- RbGeO6I (space group No. 149): DFT-r2SCAN unit cell volume (9 atoms) 141.2 Å³
- tungsten diboride (space group No. 166): r2SCAN+rVV10 volume of the unit cell (hexagonal axes) 85.75 Å³, number of atoms in the cell 9, volume per atom 9.528 Å³
- sodium peroxide (space group No. 131): DFT-r2SCAN unit cell volume (4 atoms) 63.85 Å³
- příbramite (copper antimony diselenide) (space group No. 62): r2SCAN+D4 unit-cell volume 376.5 Å³, number of atoms in the cell 16
- Ta2MoO7 (space group No. 8): r2SCAN+U unit cell volume (Z = 6) 826.2 Å³
- WMoS4 (space group Pm): r2SCAN+rVV10 unit cell volume 108.5 Å³, number of atoms in the cell 6
- Sc2Bi4O9 (space group No. 12): DFT-PBEsol cell volume V 478.7 Å³, number of atoms in the cell 30
- Ca4N2HI (space group R-3m): PBEsol+D3 conventional cell volume (hexagonal axes, 24 atoms) 439.7 Å³
- La2Co2SnSi (space group P4mm): r2SCAN+rVV10 volume of the unit cell (6 atoms) 132.5 Å³
- MgTiNbSn (space group No. 47): DFT-r2SCAN cell volume 152.2 Å³, number of formula units Z 2, volume per atom 19.03 Å³
- Ta2Mo2AsP3 (space group No. 8): DFT-PBEsol cell volume 243.0 Å³, number of formula units Z 2, volume per atom 15.19 Å³
- lanthanum oxide (space group No. 62): PET-MAD-S 1.6 (machine-learned potential) unit cell volume 311.9 Å³, number of formula units Z 4
- CaPbHf2O6 (space group No. 38): MACE-MPA-0 (machine-learned potential) unit-cell volume (Z = 2) 278.8 Å³
- Ca2Si (space group Fm-3m): DFT-r2SCAN unit-cell volume (12 atoms) 367.1 Å³, volume per atom 30.59 Å³
- Mn5Ru (space group C2/m): DFT-r2SCAN unit cell volume (Z = 2) 169.2 Å³
- distrontium cuprate (space group No. 71): CHGNet 0.3.0 (machine-learned potential) volume of the conventional unit cell 178.6 Å³, number of formula units Z 2
- ordered Hf0.5Zr0.5Br4 (space group No. 3): optB88-vdW cell volume 319.6 Å³, number of atoms in the cell 10, volume per atom 31.96 Å³
- hcp lutetium: optB88-vdW unit-cell volume 55.87 Å³, number of atoms in the cell 2
- Na2CaCl4 (space group No. 55): DFT-r2SCAN conventional cell volume 344.8 Å³, number of atoms in the cell 14
- SrSc2HfO6 (space group No. 123): DFT-r2SCAN cell volume 125.3 Å³, number of formula units Z 1, volume per atom 12.53 Å³
- Zr4VO8 (space group No. 5): r2SCAN+U+rVV10 unit-cell volume (26 atoms) 338.3 Å³
- Nb2TaMo3 (space group No. 99): PET-OMat-S (machine-learned potential) cell volume V (6 atoms) 101.6 Å³, volume per atom 16.93 Å³
- In4PNSb2 (space group No. 160): DFT (LDA) conventional cell volume (hexagonal axes, Z = 3) 633.2 Å³
- Au2InSnSb2 (space group No. 160): DFT-PBEsol unit cell volume (hexagonal axes, 18 atoms) 449.1 Å³